{"compound": "Ba₂Sr₃As₄", "space_group": "P2₁/c, monoclinic", "method": "r2SCAN+rVV10", "elastic tensor component C46 [GPa]": 6.9}
{"compound": "TiIr3Ga2", "space_group": "P4/mmm", "system": "at 5 GPa", "method": "DFT-PBEsol", "Poisson's ratio (Hill)": 0.334, "isotropic aggregate V_P [km s⁻¹]": 5.149, "S-wave velocity of the polycrystalline material [km s⁻¹]": 2.574, "Debye temperature from elastic constants [K]": 358.6}
{"compound": "C₁₅H₁₂ClN₃O", "space_group": "P-1, triclinic", "method": "r2SCAN+rVV10", "convex hull distance ΔE_hull [meV/atom]": 285, "cohesive energy (E_coh) [eV/atom]": 5.11, "mass density [g/cc]": 1.55}
{"compound": "BaBi₂O₄", "space_group": "R-3m, rhombohedral", "method": "r2SCAN+rVV10", "n-type DOS effective mass [m_e]": 5.0, "electron effective density of states (Nc) at 300 K [cm^-3]": 2.8e+20, "ΔE to next CB [eV]": 0.93, "m_h* [m_e]": 1.5, "valence-band density-of-states effective mass [m_e]": 5.9, "N_V (300 K) [cm^-3]": 3.6e+20}
{"compound": "Rb₂C₃O₃N₃H", "space_group": "Cmcm, orthorhombic", "method": "r2SCAN shifted to the HSE06 gap", "direct absorption onset at α = 1 μm⁻¹ [eV]": 6.03, "calculated offset of the absorption onset above the band gap [eV]": 0.02, "direct absorption onset at α = 10 μm⁻¹ [eV]": 6.05, "direct contribution to the absorption coefficient at 589 nm [per μm]": 0.00, "ideal PCE at 0.5 μm absorber thickness (direct transitions only) [%]": 0.0}
{"compound": "D022 vanadium trialuminide", "system": "+4.5% [100]/[001] shear strain", "method": "DFT-r2SCAN", "lowest Γ-point phonon frequency excluding acoustic modes (imaginary reported as negative) [cm^-1]": 227.2}
{"compound": "3C-SiC(001)–Yb interface", "method": "r2SCAN with HSE06 band edges", "remark": "this method failed its lab check", "electron injection barrier [eV]": 0.44, "hole injection barrier [eV]": 1.78}
{"compound": "BiSb₇Te₁₂", "space_group": "C2/m, monoclinic", "system": "H in an interstitial position (Hᵢ)", "method": "r2SCAN+rVV10, against HSE06's band edges", "ionisation energy of the defect's deepest level with respect to the closer band edge [eV]": 0.13, "E_C − E_D [eV]": 0.13, "acceptor charge transition level referenced to the VBM [eV]": 0.36, "formation energy of H_i⁺ at the VBM [eV]": 1.47}
{"compound": "Mn₃IrH", "space_group": "P-4m2, tetragonal", "method": "DFT-r2SCAN", "formation enthalpy [eV/atom]": -0.2}
{"compound": "Ba₄AsSe₃", "space_group": "I4/mmm, tetragonal", "method": "r2SCAN+rVV10", "Ba 5d projected DOS at the Fermi level (states/eV per Ba atom)": 0.079, "As 4s projected DOS at the Fermi level (states/eV per As atom)": 0.005, "As 4p projected DOS at the Fermi level (states/eV per As atom)": 1.42, "Se 4p projected DOS at the Fermi level (states/eV per Se atom)": 0.10}
{"compound": "YCoAl₂", "space_group": "Cmcm, orthorhombic", "method": "DFT-PBEsol", "lowest Γ-point phonon frequency excluding acoustic modes (imaginary reported as negative) [cm^-1]": 119.9}
{"compound": "SnGe₂SiSe₈", "space_group": "P-4, tetragonal", "method": "PBE0-1/3", "strong-absorption edge at α = 10 × 10⁴ cm⁻¹ [eV]": 4.017, "spectral reflectance at 589 nm [%]": 20.46, "index of refraction at 589 nm": 2.652, "imaginary part of the refractive index at 589 nm": 0.000, "index of refraction at 193 nm": 3.269, "imaginary part of the refractive index at 193 nm": 1.938}
{"compound": "K₅(CN₂)₃", "space_group": "Im-3m, cubic", "method": "DFT-r2SCAN", "interband imaginary permittivity ε″ at 3 eV": 0.00, "interband imaginary permittivity ε″ at 5 eV": 0.11}
{"compound": "Ba₂Ni₂In", "space_group": "R-3m, rhombohedral", "method": "DFT-PBEsol", "lowest Γ-point phonon frequency excluding acoustic modes (imaginary reported as negative) [cm^-1]": 36.37}
{"compound": "MgGaInSe₂Te₂", "space_group": "C2, monoclinic", "method": "DFT-r2SCAN", "CBM effective mass [m_e]": 0.19}
{"compound": "Ba₂Ir₅B₄", "space_group": "Fmmm, orthorhombic", "method": "DFT-r2SCAN", "elastic tensor component C11 [GPa]": 379, "elastic tensor component C12 [GPa]": 95.0, "elastic tensor component C13 [GPa]": 99.9, "elastic tensor component C22 [GPa]": 259, "elastic tensor component C23 [GPa]": 116, "elastic tensor component C33 [GPa]": 380}